Calculated properties

When Mg(OH)2·H2O (space group P1, No. 1) is calculated with r²SCAN+D3, the density is 1.97 g/cm^3.